We ran derived from AFQMC on cohesion (with the RPA's size correction) on monoclinic Ca<sub>5</sub>ZnO<sub>6</sub> in C2/m and found that its cohesive energy gain due to electron correlation is 1.77 eV/atom.